Ba16Al8SnSb7S39Cl (space group Cm, monoclinic) was studied in HSEsol, where its volume of the conventional unit cell (144 atoms) equals 3792 Å³.